Simulation summary

In5Pb2Te2 in P4/nmm, no. 129, compare: mixture; RPBE against the same mixture relaxed again; energy in RPBE above the mixture of its competing phases 32 meV per atom